DFT results

| formula | symmetry | method | n-type DOS effective mass [m₀] | 300 K effective density of conduction-band states NC [cm⁻³] | energy distance to the next-lowest conduction band with the same spin orientation [eV] | energy separation to the opposite-spin conduction band minimum [eV] | hole effective mass [m₀] | mdh* [m₀] |
|---|---|---|---|---|---|---|---|---|
| C10H13Cl3N4Ni | Cc | r2SCAN+rVV10 | 11 | 8.6e+20 | 0.00 | 1.50 | 4.0 | 4.5 |